r²SCAN predicts that Rb2BaCu4O8 (space group C2/m) has a unit-cell volume (Z = 4) of 1013 Å³ and a volume per atom of 16.88 Å³.
r²SCAN predicts that Ge2 Rh2 Y3 (space group Pbcm, orthorhombic) has a conventional cell volume (Z = 4) of 575.7 Å³.
r²SCAN gives YMn2Al (space group Pmc21) a unit-cell volume (8 atoms) of 153.4 Å³ and a volume per atom of 19.17 Å³.
GGA-PBEsol gives Al1 In3 P2 Sb2 (space group Cmm2, orthorhombic) a volume of the unit cell (16 atoms) of 452.6 Å³.
HSE gives Hg1 Mg1 Te4 Zn2 (space group Amm2, orthorhombic) a conventional cell volume of 506.7 Å³ and a number of formula units Z of 2.
r2SCAN+rVV10 predicts that Ga2I3 (space group R-3) has a volume of the conventional unit cell (hexagonal axes) of 1265 Å³ and a number of formula units Z of 6.
MACE-MPA-0 (machine-learned potential) gives Na3MnCPO7 (space group P21/m) a volume of the conventional unit cell (26 atoms) of 326.5 Å³ and a volume per atom of 12.56 Å³.
r²SCAN gives Fe1 H6 Mg2 (space group Fm-3m, cubic) a cell volume (36 atoms) of 257.0 Å³ and a volume per atom of 7.140 Å³.
MS-PBEl gives Ca4 Mg1 S1 Te4 (space group Immm, orthorhombic) a unit cell volume (20 atoms) of 610.1 Å³.
r2SCAN+rVV10 predicts that As1 La1 Se1 (space group I4/mmm, tetragonal) has a volume of the conventional unit cell of 301.7 Å³ and a number of atoms in the cell of 12.
CHGNet 0.3.0 (machine-learned potential) gives B2 ScRu a unit-cell volume of 33.11 Å³ and a number of atoms in the cell of 2.
SevenNet-0+D3(BJ) (machine-learned potential) gives Hf2 Mg1 O6 Zn1 (space group R3, rhombohedral) a cell volume (hexagonal axes) of 346.3 Å³, a number of formula units Z of 3 and a volume per atom of 11.54 Å³.
GGA-PBEsol gives Al1 Ga1 Re2 Si2 (space group I-4m2, tetragonal) a unit cell volume of 648.4 Å³ and a number of formula units Z of 8.
DFT-LDA predicts that cubic antiperovskite Na3OI has a cell volume V of 96.73 Å³, a number of formula units Z of 1 and a volume per atom of 19.35 Å³.
MACE-MPA-0 (machine-learned potential) predicts that Bi1 In1 O3 (space group R3c, rhombohedral) has a cell volume (hexagonal axes, Z = 6) of 450.6 Å³.
GGA-PBE predicts that Ag1 Cu3 Nb2 (space group R-3m, rhombohedral) has a volume of the conventional unit cell (hexagonal axes) of 269.4 Å³ and a number of atoms in the cell of 18.